ScNaSe2 (No. 166) | HSE | calculated Eg^dir 3.05 eV
K7(P6O18)(NO3)·H2O (No. 1) | r²SCAN | calculated Eg^dir 4.32 eV